First-principles data

CoCrSi (Pnma)
functional: r2SCAN meta-GGA
energy above the convex hull: 0.0 meV atom⁻¹
atomization energy per atom: 4.68 eV per atom
crystal density: 6.43 g/cm3

TlRuV2O8 (C2/m)
functional: r2SCAN meta-GGA
energy above the convex hull: 22 meV atom⁻¹
atomization energy per atom: 5.27 eV per atom
crystal density: 4.63 g/cm3
formation energy per atom including spin-orbit coupling: -1.879 eV per atom

BeH4Na2 (Pnma)
functional: r2SCAN meta-GGA
energy above the convex hull: 0.0 meV atom⁻¹
atomization energy per atom: 2.49 eV per atom
crystal density: 1.35 g/cm3

In2Se4Sn (P-42m)
functional: r2SCAN+rVV10
energy above the convex hull: 133 meV atom⁻¹
atomization energy per atom: 3.28 eV per atom
crystal density: 4.86 g/cm3
formation energy per atom including spin-orbit coupling: -0.482 eV per atom

Br6CaK2Mn (R-3)
functional: r2SCAN+U+rVV10
energy above the convex hull: 38 meV atom⁻¹
crystal density: 3.45 g/cm3

rhombohedral chromic chloride
functional: r2SCAN+U+rVV10
energy above the convex hull: 0.0 meV atom⁻¹
crystal density: 2.96 g/cm3
observed: CrCl3 (hexagonal): density 2.87 g/cm³ (298 K)

Ce2K3O6Y (C2/m)
functional: r2SCAN+U
energy above the convex hull: 6 meV atom⁻¹
crystal density: 4.65 g/cm3

Cl5CsMgRb2 (Immm)
functional: r2SCAN+rVV10
energy above the convex hull: 9 meV atom⁻¹
atomization energy per atom: 3.51 eV per atom
crystal density: 3.02 g/cm3